{"compound": "TaCo2Al", "space_group": "P4/mmm", "method": "DFT (PBE)", "unit cell volume (4 atoms) [Å³]": 51.56, "volume per atom [Å³]": 12.89}
{"compound": "MgGa2Te4", "space_group": "P-42m", "method": "r2SCAN+rVV10", "cell volume V (7 atoms) [Å³]": 222.7, "volume per atom [Å³]": 31.81}
{"compound": "Zr5Bi", "space_group": "R32", "method": "r2SCAN meta-GGA", "volume of the unit cell (hexagonal axes, 18 atoms) [Å³]": 422.5, "volume per atom [Å³]": 23.47}
{"compound": "K3BrI2", "space_group": "P-3m1", "method": "PET-OMat-S (machine-learned potential)", "unit cell volume [Å³]": 260.3, "number of formula units Z": 1}
{"compound": "B2 HfRu", "method": "r2SCANh", "unit cell volume (2 atoms) [Å³]": 33.62}
{"compound": "SrAgAu4", "space_group": "Cmmm", "method": "DFT (PBE)", "unit-cell volume [Å³]": 263.3, "number of atoms in the cell": 12, "volume per atom [Å³]": 21.94}
{"compound": "In2GaAlP4", "space_group": "I-4", "method": "r2SCAN meta-GGA", "cell volume V [Å³]": 366.1, "number of atoms in the cell": 16}
{"compound": "CaSm", "space_group": "R-3m", "method": "DFT (PBE)", "cell volume V (hexagonal axes) [Å³]": 243.4, "number of formula units Z": 3}